Calculated properties

| compound | space group | system | method | remark | result |
|---|---|---|---|---|---|
| trigonal BaSnS2O8 | P-3 | - | r2SCAN meta-GGA | - | formation energy relative to the convex hull 91 meV per atom; cohesive energy (E_coh) 4.72 eV per atom; D_calc 3.92 g cm⁻³; formation energy E_f calculated with spin–orbit coupling (SOC) -1.887 eV per atom |
| Sr3Ga3Ge2SbO14 | P321 | at 300 K | r2SCAN meta-GGA | - | κph 1.8 W/m·K; lattice thermal conductivity κ_pure of isotopically pure material 1.8 W/m·K; lattice thermal conductivity of a polycrystal with 100 nm grains 1.6 W/m·K; lattice thermal diffusivity αL 0.79 mm²/s; CV/V 2.31 MJ/(m³ K); anharmonic phonon line width in % of frequency (heat-capacity-weighted average) 2.8 |
| R-3m RbTbS2(0001) on P63/mmc MoS2(0001) | - | - | r²SCAN+rVV10 | - | interfacial work of separation 0.26 J m-2; d_min (film–substrate) 3.46 Å; interface dipole -2.38 eV |
| Sc5GeSe5 | C2/m | - | r²SCAN+rVV10 | - | D_calc 4.78 g cm⁻³; decomposition energy (negative if stable) -17 meV per atom; cohesive energy (E_coh) 5.31 eV per atom; DOS(EF) 0.22 per eV per atom |
| hexagonal AlZr5Sb3 | P6_3/mcm | neutral Sb on the Al site (Sb_Al), 36-atom host supercell, chemical potentials taken from the elemental phases | DFT (PBEsol) | - | E_form -0.06 eV |
| ScFe2Si2 | Pbcm | (110) surface, ending in Si over Fe, from the bulk band edges | HSE06 hybrid DFT | - | surface ionization energy 3.64 eV |
| tetragonal AgIr4Sc5 | P4/mmm | - | r2SCAN meta-GGA | - | ρλ product along the least favorable axis 24.9 ×10⁻¹⁶ Ω m² |
| tetragonal Al3PdMn2 | P4/mmm | AFM stacking of FM (100) layers | r2SCAN meta-GGA | doubtful: it includes the strain energy of another functional's geometry | energy relative to the FM-initialized state 80.46 meV per Mn atom |